Q: What does r²SCAN+rVV10 give for RbNbOBr2Cl2 (C2)?
A: The mean Bader effective charge QB of Rb is 0.86 e, the mean Bader effective charge QB of Nb is 2.51 e, the mean Bader effective charge QB of O is -1.03 e, the mean Bader effective charge QB of Br is -0.56 e and the mean Bader effective charge QB of Cl is -0.61 e.

Task: estimate the r²SCAN+U result for KCr(PO4)F (#33).
Answer: mean Bader effective charge QB of K 0.89 e, mean Bader effective charge QB of Cr 2.00 e, mean Bader effective charge QB of P 3.88 e, mean Bader effective charge QB of O -1.51 e and mean Bader effective charge QB of F -0.75 e

Task: estimate the r²SCAN result for SrPdPtIn intermetallic (#160).
Answer: mean Bader effective charge QB of Sr 1.42 e, mean Bader effective charge QB of Pd -0.70 e, mean Bader effective charge QB of Pt -1.19 e and mean Bader effective charge QB of In 0.46 e

Task: estimate the r²SCAN+rVV10 result for Hg2GeSe (Pmn21).
Answer: mean Bader effective charge QB of Hg 0.00 e, mean Bader effective charge QB of Ge 0.65 e and mean Bader effective charge QB of Se -0.66 e

Q: What does r²SCAN give for Ta3C2P (#194)?
A: The mean Bader effective charge QB of Ta is 1.79 e, the mean Bader effective charge QB of C is -1.99 e and the mean Bader effective charge QB of P is -1.39 e.

Task: estimate the r²SCAN+rVV10 result for HgZn2Br6 (C2/c).
Answer: mean Bader effective charge QB of Hg 0.74 e, mean Bader effective charge QB of Zn 1.02 e and mean Bader effective charge QB of Br -0.46 e

Task: estimate the r²SCAN+rVV10 result for La2CuSe (lanthanum copper selenide) (#63).
Answer: mean Bader effective charge QB of La 1.36 e, mean Bader effective charge QB of Cu -1.20 e and mean Bader effective charge QB of Se -1.51 e

Task: estimate the r²SCAN result for In7Cr9S24 (indium chromium sulfide) (#8).
Answer: mean Bader effective charge QB of In 1.39 e, mean Bader effective charge QB of Cr 1.42 e and mean Bader effective charge QB of S -0.94 e

Q: What does r²SCAN give for Ni5Cu intermetallic (#187)?
A: The mean Bader effective charge QB of Ni is -0.01 e and the mean Bader effective charge QB of Cu is 0.03 e.

Task: estimate the r²SCAN result for Cu3SnP7 (copper tin phosphide) (#11).
Answer: mean Bader effective charge QB of Cu 0.21 e, mean Bader effective charge QB of Sn 0.70 e and mean Bader effective charge QB of P -0.19 e

Task: estimate the r²SCAN result for Sc8C4N (#166).
Answer: mean Bader effective charge QB of Sc 1.49 e, mean Bader effective charge QB of C -2.25 e and mean Bader effective charge QB of N -2.00 e

Task: estimate the r²SCAN result for Rh2Zn (C2/m).
Answer: mean Bader effective charge QB of Rh -0.22 e and mean Bader effective charge QB of Zn 0.45 e

Task: estimate the r²SCAN result for Y2IrGe6 (yttrium iridium germanide) (#64).
Answer: mean Bader effective charge QB of Y 1.71 e, mean Bader effective charge QB of Ir -1.40 e and mean Bader effective charge QB of Ge -0.34 e

Task: estimate the r²SCAN+U result for MgZn2MnO4 (magnesium zinc manganese oxide) (#121).
Answer: mean Bader effective charge QB of Mg 1.73 e, mean Bader effective charge QB of Zn 1.26 e, mean Bader effective charge QB of Mn 1.43 e and mean Bader effective charge QB of O -1.42 e

Q: What does r²SCAN give for Y2RuCuC (P4/mmm)?
A: The mean Bader effective charge QB of Y is 1.70 e, the mean Bader effective charge QB of Ru is -0.65 e, the mean Bader effective charge QB of Cu is -1.15 e and the mean Bader effective charge QB of C is -1.60 e.

Task: estimate the r²SCAN+rVV10 result for C22H32F12N8P2Pd (#2).
Answer: mean Bader effective charge QB of N -1.33 e, mean Bader effective charge QB of H 0.08 e, mean Bader effective charge QB of Pd 0.51 e, mean Bader effective charge QB of C 0.43 e, mean Bader effective charge QB of P 4.00 e and mean Bader effective charge QB of F -0.83 e